Calculated properties

Ba2MgB6O12 [R-3], Ba vacancy by r2SCAN with HSE06 band edges => no. of unpaired e⁻ (charge -1) 1, no. of unpaired e⁻ (charge -2) 0.00
NiSe2O5 [C2/c] by DFT-HSE06 => computed bandgap 3.64 eV
P42/nmc ZrO2(100) on P21/m ZrS3(001) by r2SCAN+rVV10 => interfacial work of separation 0.594 J m-2, shortest interatomic distance across the interface 2.92 angstrom, interfacial dipole shift 0.620 eV
glaserite-type V2YK3O8 by DFT-r2SCAN (remark: has imaginary modes) => most negative phonon frequency -52 cm-1, frequency of the highest phonon mode 1011 cm-1, zone-center wavenumber ν_LO of the highest longitudinal mode 1011 cm-1
V2Pd6Cu [Fmmm] by DFT-r2SCAN => V-3d N(E_F) per eV per V atom 1.30, Pd-4d N(E_F) per eV per Pd atom 0.31, Cu-3d N(E_F) per eV per Cu atom 0.17
ZrPd4In3 [P4/mmm] by DFT-r2SCAN => electric field gradient V_zz at Zr -1.18 ×10²¹ V/m², quadrupole asymmetry parameter for zirconium 0.00, Zr NQCC (absolute value) 5.00 MHz, highest Zr NQR frequency 1.50 MHz, electric field gradient V_zz at Pd -1.66 ×10²¹ V/m², quadrupole asymmetry parameter for palladium 0.97
Co3CaGe2 [P6/mmm] by DFT-r2SCAN => width of the hyperbolic frequency range 0.00 eV, average interband ε₂ between 800 and 2500 nm 35
ZnCo2ScGe2 (11-20) surface [P-3m1], 7.9 Å film by DFT-HSE06 => computed bandgap 0.00 eV
LaP5 [P21/m] by DFT-HSE06 => computed minimum direct energy gap 1.35 eV, computed band gap including spin-orbit coupling 0.45 eV
Bi3Pt2Ba3 [Cmcm] by r2SCAN+rVV10 => unscreened free-carrier plasma energy ħω_p 2.41 eV, smallest principal value of unscreened ħω_p 2.02 eV, lowest plasmon frequency 11.14 eV, opaque-surface solar absorptance α_sol 58 %, daylight transmission at 10 nm thickness 34 %, width of the hyperbolic frequency range 0.00 eV
ZnCd2Se2S [Cmc21], In substituting for Cd by DD-RSH-CAM => (+/0) CTL above the VBM 2.56 eV, donor ionization energy (+/0) 0.02 eV
AlZnIrZr [F-43m] by DFT-r2SCAN => convex hull distance ΔE_hull 75 meV atom⁻¹, crystal binding energy relative to isolated atoms 5.20 eV per atom, density 9.80 g/cc, formation energy with SOC -0.723 eV per atom